Calculations on La2NiGeO6 (space group C2/m, #12) with HSE06 yield a size of the largest magnetic moment inside any nickel atomic sphere of 1.71 μB.